First-principles data

| Formula | Space group | Method | Result |
|---|---|---|---|
| Se$_4$SrY$_2$ | P2/m | r2SCAN+rVV10 | unit cell volume 209.2 Å³; number of atoms in the cell 7; volume per atom 29.89 Å³ |
| K$_5$P$_3$Si | P2$_1$/c | LAK | unit cell volume (Z = 4) 1012 Å³ |
| ClI$_2$Sb | Immm | optB88-vdW | volume of the unit cell 302.3 Å³; number of formula units Z 2 |
| wurtzite zinc sulphide | P6$_3$mc | PBEsol | volume of the unit cell 76.66 Å³; number of atoms in the cell 4; volume per atom 19.17 Å³ |
| Au$_3$Cu | P6$_3$/mmc | vdW-DF-cx | unit cell volume 129.4 Å³; number of atoms in the cell 8 |
| CoFe$_2$Ga | P4/mmm | r2SCAN | cell volume 48.84 Å³; number of formula units Z 1 |
| CN$_3$Nb$_4$ | Cmmm | PBEsol | unit-cell volume (Z = 2) 170.4 Å³ |
| Ba$_2$Re$_6$S$_{11}$ | R-3c | r2SCAN | unit-cell volume (hexagonal axes) 2378 Å³; number of formula units Z 6; volume per atom 20.86 Å³ |
| As$_2$Ge$_2$HgP$_2$Zn | P1 | MACE-MPA-0 (machine-learned potential) | unit-cell volume 184.9 Å³; number of atoms in the cell 8; volume per atom 23.11 Å³ |
| LiAlS2 | R-3m | PBEsol | unit-cell volume (hexagonal axes, Z = 3) 188.5 Å³ |
| BrSbSr$_2$ | I4$_1$/amd | HSE06 | unit cell volume 589.3 Å³; number of formula units Z 4 |
| F$_{48}$P$_{16}$Pd$_3$Sr | F-43m | r2SCAN+rVV10 | cell volume (272 atoms) 4833 Å³ |